First-principles data

| Crystal | Symmetry | Method | Result |
|---|---|---|---|
| AgTaSe3 | Cmcm | PBEsol | volume of the unit cell (Z = 4) 410.4 Å³ |
| Cs3CoCl5 | I4/mcm | r²SCAN+rVV10 | volume of the unit cell 1187 Å³; number of atoms in the cell 36 |
| monoclinic HfWTe<sub>3</sub>S | Cm | rVV10 | volume of the unit cell 319.6 Å³; number of atoms in the cell 12; volume per atom 26.63 Å³ |
| antiperovskite Co<sub>3</sub>MgC | Pm-3m | r2SCAN | volume of the unit cell 53.45 Å³; number of atoms in the cell 5 |
| Ba2NbWN5 | Cmc21 | r2SCAN | volume of the unit cell 606.6 Å³; number of atoms in the cell 36; volume per atom 16.85 Å³ |
| cubic Sn<sub>7</sub>C | P-43m | r²SCAN+rVV10 | volume of the unit cell (8 atoms) 234.6 Å³ |
| tetragonal Cu<sub>4</sub>La | I4/mmm | HSE12 | volume of the unit cell (10 atoms) 174.6 Å³ |
| monoclinic PtSnS<sub>3</sub>Se | C2/m | PBEsol | volume of the unit cell 542.4 Å³; number of formula units Z 4 |
| rhombohedral Zn<sub>2</sub>CdBeO<sub>4</sub> | R3m | SevenNet-0 (machine-learned potential) | volume of the unit cell (hexagonal axes) 287.7 Å³; number of formula units Z 3; volume per atom 11.99 Å³ |
| tetragonal AgNiCoTi | P4mm | PBE | volume of the unit cell 54.57 Å³; number of atoms in the cell 4 |
| orthorhombic In<sub>2</sub>Al<sub>3</sub>N<sub>5</sub> | Immm | SevenNet-0 (machine-learned potential) | volume of the unit cell 212.0 Å³; number of atoms in the cell 20; volume per atom 10.60 Å³ |
| cubic SnRa<sub>2</sub> | Fm-3m | r²SCAN+SOC | volume of the unit cell 645.0 Å³; number of atoms in the cell 12 |
| orthorhombic TaNb<sub>3</sub>As<sub>2</sub>Bi<sub>2</sub> | Pmm2 | PBEsol | volume of the unit cell 158.4 Å³; number of formula units Z 1 |
| hexagonal WN<sub>2</sub> (tungsten dinitride) | P6<sub>3</sub>/mmc | MACE-MPA-0 (machine-learned potential) | volume of the unit cell 55.21 Å³; number of atoms in the cell 6; volume per atom 9.202 Å³ |
| Ba2ScTcO6 | C2/m | r2SCAN | volume of the unit cell (40 atoms) 572.0 Å³; volume per atom 14.30 Å³ |
| tetragonal AgYAs<sub>2</sub> | P4/nmm | r2SCAN | volume of the unit cell 164.1 Å³; number of formula units Z 2 |
| L12 Pd<sub>3</sub>Ti | - | PBEsol | volume of the unit cell (4 atoms) 57.78 Å³ |
| rhombohedral BaTa<sub>2</sub>O<sub>11</sub>As<sub>2</sub> | R-3m | r2SCAN | volume of the unit cell (hexagonal axes, 48 atoms) 746.4 Å³ |
| NdCuOTe | P4/nmm | HSE06 | volume of the unit cell 159.7 Å³; number of formula units Z 2 |
| rhombohedral SnPbTe<sub>2</sub> | R-3m | rev-vdW-DF2 | volume of the unit cell (hexagonal axes) 402.2 Å³; number of formula units Z 3 |
| rhombohedral Cu<sub>3</sub>Pt<sub>2</sub> | R-3m | rVV10 | volume of the unit cell (hexagonal axes) 210.5 Å³; number of atoms in the cell 15 |
| cubic HfAg<sub>3</sub>LiSe<sub>4</sub> | P-43m | LDA+U | volume of the unit cell 216.5 Å³; number of formula units Z 1; volume per atom 24.06 Å³ |
| monoclinic Nb<sub>4</sub>Bi<sub>5</sub>AgO<sub>18</sub> | Cm | r²SCAN+rVV10 | volume of the unit cell 745.9 Å³; number of formula units Z 2 |
| monoclinic Sn<sub>5</sub>Ge<sub>3</sub>P<sub>8</sub> | Cm | r²SCAN+D3(BJ) | volume of the unit cell (32 atoms) 790.8 Å³ |
| vacancy-ordered double perovskite Cs2HfBr6 | Fm-3m | r2SCAN | volume of the unit cell 1322 Å³; number of atoms in the cell 36 |
| triclinic SnSiGeO<sub>6</sub> | P1 | BLYP+D3 | volume of the unit cell 129.0 Å³; number of atoms in the cell 9 |
| trigonal Sn<sub>3</sub>TaS<sub>7</sub>Se | P3m1 | r²SCAN+rVV10 | volume of the unit cell 272.1 Å³; number of formula units Z 1 |
| NbGa3 | I4/mmm | r2SCAN | volume of the unit cell (Z = 2) 125.4 Å³ |
| rhombohedral Pb<sub>4</sub>MgS<sub>5</sub> | R-3m | PBE0 | volume of the unit cell (hexagonal axes) 742.1 Å³; number of atoms in the cell 30 |
| CsCu2Au3 | P6/mmm | r2SCAN | volume of the unit cell (Z = 1) 126.2 Å³; volume per atom 21.04 Å³ |
| CdTiO3 | Pnma | LDA | volume of the unit cell 213.0 Å³; number of atoms in the cell 20; volume per atom 10.65 Å³ |
| KVS2O8 | C2/m | PBEsol | volume of the unit cell (Z = 2) 331.7 Å³ |